First-principles data

Compound; Space group; Case; Functional; Debye characteristic temperature from elastic data [K]; measured
intermetallic Ta2Pb; No. 139; -; DFT (r2SCAN); 274.7; -
PtAuIn; Imma; -; DFT (PBEsol); 232.9; -
Be2SnGeP4; No. 82; -; DFT (PBEsol); 486.4; -
intermetallic PdNiCuSn; No. 119; -; DFT (PBEsol); 302.7; -
intermetallic V2Ru; No. 139; -; DFT (LDA); 520.0; -
tungsten mononitride; No. 62; -; hybrid DFT (HSE06); 596.5; -
Lu2GeSe; No. 166; on the lattice of Lu2SiSe; DFT (PBEsol); 265.4; -
Mg3Zn4Te7; R3m; -; DFT (PBEsol); 199.7; -
barium aluminum lead oxide (BaAl2PbO6); No. 148; -; HISS; 421.2; -
YLuGe2O7; C2; -; DFT (PBEsol); 398.5; -
Ti2Nb2CN3; Amm2; -; DFT (PBEsol); 739.5; -
scandium tin phosphide (Sc2SnP); No. 63; -; hybrid DFT (HSE06); 392.2; -
SnGe4C; No. 156; -; DFT (LDA); 323.3; -
intermetallic ZrGaZn2; No. 139; -; hybrid DFT (HSE06); 304.9; -
niobium molybdenum nitride (NbMoN2); No. 187; -; optB88-vdW; 699.5; -
strontium scandium oxide (Sr3Sc4O9); No. 166; -; DFT (PBEsol); 516.6; -
AgHg2InTe2Se2; Fmm2; -; DFT (LDA); 154.5; -
Ba2Sr2Se3Te; No. 47; -; DFT (PBEsol); 222.1; -
In4P3Sb; No. 25; -; PET-MAD-S 1.6 (machine-learned potential); 254.9; -
intermetallic RbNa2Bi; No. 59; -; WC; 132.3; -
calcium lead oxide (Ca2PbO3); No. 164; -; DFT (r2SCAN); 432.6; -
Ca2Nb2O7; C2/m; -; DFT (r2SCAN); 387.7; -
Ba2HgO3; R-3m; -; DFT (PBEsol); 163.1; -
Ga2Al2N3P; No. 35; -; MACE-MPA-0 (machine-learned potential); 544.5; -
β-mercuric sulfide; No. 216; -; vdW-DF3-opt1; 151.8; HgS (phase not stated): Debye temperature 152 K (calorimetric, extrapolated to 0 K)
NiAs-type ScTe; P63/mmc; -; DFT (PBEsol); 288.7; -
Sn3SiO8; No. 148; -; DFT (PBEsol); 625.4; -
Sc2GaAl3P6; P31m; -; DFT (PBEsol); 339.6; -
CsRb2At3; No. 164; -; DFT (LDA); 95.61; -
intermetallic WNiCu2; No. 99; -; hybrid DFT (HSE06); 351.1; -
CsTiSe2; C2/c; -; SevenNet-0 (machine-learned potential); 115.8; -
intermetallic CaPdCuZn; No. 160; -; DFT (PBEsol); 266.6; -